Simulation summary

compound  symmetry  case  theory  result
rhombohedral CsNO3  R3m, #160  -  the Bethe-Salpeter equation (on r2SCAN's bands)  BSE-calculated electron–hole binding energy of the lowest-lying spin-singlet exciton 4.094 eV; energy offset ΔE of the lowest optically bright exciton from the lowest singlet state 2879 meV; splitting between the lowest singlet and the first non-dark singlet 2879 meV; singlet–triplet energy gap ΔE_ST 420.7 meV
tetragonal SiS2  I-42d, #122  gap: HSE06  the Bethe-Salpeter equation (on r2SCAN's bands)  BSE-calculated electron–hole binding energy of the lowest-lying spin-singlet exciton 0.209 eV; splitting between the lowest singlet and the first non-dark singlet 0.000 meV